Calculated properties

According to r2SCAN+U and HSE06, NiMnCr$_{2}$O$_{6}$ (R3) has a high-frequency dielectric constant of 6.14, a lattice contribution to the permittivity ε$_{latt}$ of 5.32, a refractive index of 2.48, a birefringence of 0.030, a reflectance R (hν < E$_{g}$) of 0.180 and an electronic contribution to the polarizability of 14.5 Å³ per formula unit.
According to hybrid DFT (HSE06), TiSn$_{9}$O$_{20}$ (C2/m) has a high-frequency dielectric constant of 4.09, a refractive index of 2.02, a birefringence of 0.117, a reflectance R (hν < E$_{g}$) of 0.114 and an electronic contribution to the polarizability of 43.3 Å³ per formula unit.
According to hybrid DFT (HSE06), Bi$_{3}$NbO$_{7}$ (P-1) has a high-frequency dielectric constant of 5.69, a refractive index of 2.38, a birefringence of 0.057, a reflectance R (hν < E$_{g}$) of 0.167 and an electronic contribution to the polarizability of 23.9 Å³ per formula unit.
At the hybrid DFT (HSE06) level, ZnMnGa$_{4}$Se$_{8}$ (P-4) shows a high-frequency dielectric constant of 6.40, a refractive index of 2.53, a birefringence of 0.028, a reflectance R (hν < E$_{g}$) of 0.188 and an electronic contribution to the polarizability of 51.9 Å³ per formula unit.